Computed values

[r2SCAN+rVV10] Ba2PtAl (space group R3m): ρ = 5.56 g/cm^3